{"compound": "Sr₁₃Ir₂", "space_group": "P1̄", "method": "DFT (r2SCAN)", "bulk modulus [GPa]": 13}